compound, space group, case, theory, work function [eV]
ErPdSn(11-21), P-62m, PdSn termination above Er, DFT-r2SCAN, 4.3
CrRh2(0001), P63/mmc, 12.7 Å slab, r²SCAN+rVV10, 4.6
HfNbMnCo(110), F-43m, 4.3 Å slab, TASK, 3.7
Pt5AgSi, P4/mmm, (112) surface, DFT-PBEsol, 5.4
BaSr2O(111), Fd-3m, half a plane of Sr termination above Ba, r²SCAN+rVV10, 2.5
GaHf6N3(100), P21/m, -, DFT (LDA), 4.1
LaRhSn2, Cmcm, "(131) surface, ending in Rh over Sn", DFT-r2SCAN, 3.9
LiZr2Co4Pd2In3(100), Immm, -, DFT-r2SCAN, 4.2